Calculated properties

Crystal & Symmetry & System & Method & Remark & Result & experimental value \\
\hline
Ba2ZrMoO6 & I4/mmm & - & r²SCAN+U & - & phonon contribution to the entropy (T = 50 K) 18 J/(mol K); phonon contribution to the entropy (T = 100 K) 66 J/(mol K); phonon contribution to the entropy (T = 200 K) 162 J/(mol K); phonon contribution to the entropy (T = 298 K) 238 J/(mol K); phonon contribution to the entropy (T = 600 K) 394 J/(mol K); phonon contribution to the entropy (T = 1000 K) 517 J/(mol K) & - \\
NdAu2Ge2 & I4/mmm & - & r2SCAN meta-GGA & 4f levels left out & distance to the convex hull 10 meV atom⁻¹; total density of states (TDOS) at E_F 0.25 per eV per atom; bare electronic specific heat coefficient γ 2.90 mJ/(mol K²); volumetric mass density 11.14 g/cm^3; formation energy per atom including spin-orbit coupling -0.578 eV per atom & - \\
La4PtAu & P2_1/m & - & r2SCAN meta-GGA & - & distance to the convex hull 36 meV atom⁻¹; atomisation energy per atom 4.88 eV per atom; total density of states (TDOS) at E_F 0.97 per eV per atom; bare electronic specific heat coefficient γ 13.68 mJ/(mol K²); volumetric mass density 8.31 g/cm^3; formation energy per atom including spin-orbit coupling -0.744 eV per atom & - \\
ordered HfIn0.5Al0.5 & P4/mmm & - & r2SCAN meta-GGA & - & distance to the convex hull 67 meV atom⁻¹; atomisation energy per atom 4.98 eV per atom; total density of states (TDOS) at E_F 0.60 per eV per atom; bare electronic specific heat coefficient γ 2.84 mJ/(mol K²); volumetric mass density 10.35 g/cm^3; formation energy per atom including spin-orbit coupling -0.300 eV per atom & - \\
MgPt3O6 & Cmmm & - & DFT (PBEsol) & - & softest optical mode frequency at q = 0 (negative if unstable) 130.1 cm-1; average linear CTE at 300 K 5.642 10⁻⁶/K; thermodynamic Grüneisen parameter γ_th at 300 K 1.322; isobaric heat capacity at 300 K 181.6 J/(mol K); absolute entropy at 298.15 K 172.0 J/(mol K) & - \\
VMnCoPt & Pmmm & - & PBEsol+DMFT & - & Sommerfeld coefficient γ 34.908 mJ/(mol K²) & - \\
AgGaGeSe4 & I-4 & - & r²SCAN+rVV10 & - & phonon contribution to the entropy (T = 50 K) 44.1 J/(mol K); phonon contribution to the entropy (T = 100 K) 107.8 J/(mol K); phonon contribution to the entropy (T = 200 K) 203.7 J/(mol K); phonon contribution to the entropy (T = 298 K) 268.1 J/(mol K); phonon contribution to the entropy (T = 600 K) 386.4 J/(mol K); phonon contribution to the entropy (T = 1000 K) 474.6 J/(mol K) & - \\
SrNbWO6 & P4/nmm & - & PET-MAD, harmonic, on a structure that the potential relaxed and DFT didn't & - & ω_upper/ω_lower of the lowest phonon gap (MLIP, 1 if none) 1.04; MLIP zero-point energy E_ZPE 59.4 meV atom⁻¹; S_vib (298 K, MLIP) 192.6 J/(mol K) & - \\
Sr6AlIr2O12 & C2/m & - & r2SCAN meta-GGA & - & heat capacity C_v at 50 K 80 J/(mol K); heat capacity C_v at 100 K 210 J/(mol K); heat capacity C_v at 200 K 361 J/(mol K); heat capacity C_v at 298 K 430 J/(mol K); heat capacity C_v at 600 K 496 J/(mol K); heat capacity C_v at 1000 K 512 J/(mol K) & - \\
Sc4PdZnGa2 & R-3m & - & r2SCAN meta-GGA & - & distance to the convex hull 9 meV atom⁻¹; atomisation energy per atom 4.10 eV per atom; total density of states (TDOS) at E_F 0.45 per eV per atom; bare electronic specific heat coefficient γ 8.40 mJ/(mol K²); volumetric mass density 5.52 g/cm^3 & - \\
L21 Ni2VAl & - & - & PBEsol+DMFT & - & Sommerfeld coefficient γ 11.180 mJ/(mol K²) & Sommerfeld coefficient = 14.168 mJ/(mol K²) (Heusler) \\
Hf4AuSnN2 & P-6m2 & - & r2SCAN meta-GGA & - & distance to the convex hull 70 meV atom⁻¹; atomisation energy per atom 6.36 eV per atom; total density of states (TDOS) at E_F 0.34 per eV per atom; bare electronic specific heat coefficient γ 6.40 mJ/(mol K²); volumetric mass density 13.54 g/cm^3; formation energy per atom including spin-orbit coupling -1.157 eV per atom & - \\
Co2WSi2 & Fmmm & - & PBEsol+DMFT & - & Sommerfeld coefficient γ 10.295 mJ/(mol K²) & - \\
Zr2V3W & R-3m & - & PBEsol+DMFT & - & Sommerfeld coefficient γ 29.838 mJ/(mol K²) & - \\
La3Lu5Pd4 & P4/mmm & element: La, at: X & a learned potential, harmonic, on a structure that the potential relaxed and DFT didn't & - & ω_upper/ω_lower of the lowest phonon gap (MLIP, 1 if none) 1; MLIP zero-point energy E_ZPE 15.2 meV atom⁻¹; S_vib (298 K, MLIP) 598 J/(mol K); wavenumber of the lowest phonon branch at q = X (ML potential, < 0 if imaginary) 31 cm-1; average vibrational frequency of La from a machine-learning potential 63 cm-1 & - \\
La8BiSb5 & I-4 & - & r²SCAN+rVV10 & - & distance to the convex hull 5 meV atom⁻¹; atomisation energy per atom 4.90 eV per atom; total density of states (TDOS) at E_F 1.11 per eV per atom; bare electronic specific heat coefficient γ 36.7 mJ/(mol K²); volumetric mass density 7.01 g/cm^3; formation energy per atom including spin-orbit coupling -1.302 eV per atom & - \\
Sr2IrO4 & I4_1/acd & - & r2SCAN meta-GGA & - & distance to the convex hull 7 meV atom⁻¹; atomisation energy per atom 5.35 eV per atom; total density of states (TDOS) at E_F 0.33 per eV per atom; bare electronic specific heat coefficient γ 5.46 mJ/(mol K²); volumetric mass density 7.38 g/cm^3; formation energy per atom including spin-orbit coupling -2.215 eV per atom & Sommerfeld coefficient = 7 mJ/(mol K²) (single crystal, fit of C(T) over 10-50 K, specific heat) \\
Y3Zn7Ga4 & C2/m & - & r2SCAN meta-GGA & - & distance to the convex hull 18 meV atom⁻¹; atomisation energy per atom 2.92 eV per atom; total density of states (TDOS) at E_F 0.25 per eV per atom; bare electronic specific heat coefficient γ 8.4 mJ/(mol K²); volumetric mass density 6.72 g/cm^3 & - \\
Nb2Rh2B3 & P6_3/mmc & - & PET-MAD, harmonic, at constant volume, on a structure that the potential relaxed and DFT didn't & - & harmonic vibrational heat capacity at T = 298 K using a machine-learning force field (MLFF) 133.0 J/(mol K) & - \\
SrAuBi & P6_3mc & - & r²SCAN+rVV10 & - & distance to the convex hull 0.0 meV atom⁻¹; atomisation energy per atom 3.60 eV per atom; total density of states (TDOS) at E_F 0.03 per eV per atom; bare electronic specific heat coefficient γ 0.24 mJ/(mol K²); volumetric mass density 9.37 g/cm^3; formation energy per atom including spin-orbit coupling -0.811 eV per atom & - \\
K4CdP2 & R-3m & - & PET-OMAD-S (machine-learned potential) & - & absolute entropy at 298.15 K 302.68 J/(mol K) & - \\
ScW2Re2C4 & P-3m1 & - & r²SCAN, harmonic, at constant volume & - & C_V(298 K) from r2SCAN harmonic phonons 162.0 J/(mol K) & - \\
CeEuO2Br2 & P4mm & - & r²SCAN+rVV10 & - & distance to the convex hull 0.0 meV atom⁻¹; atomisation energy per atom 5.66 eV per atom; total density of states (TDOS) at E_F 1.45 per eV per atom; bare electronic specific heat coefficient γ 20.46 mJ/(mol K²); volumetric mass density 6.58 g/cm^3 & - \\
Zr4N3 & I4/mmm & - & r2SCAN meta-GGA & - & distance to the convex hull 30 meV atom⁻¹; atomisation energy per atom 6.98 eV per atom; total density of states (TDOS) at E_F 0.48 per eV per atom; bare electronic specific heat coefficient γ 7.84 mJ/(mol K²); volumetric mass density 6.97 g/cm^3 & - \\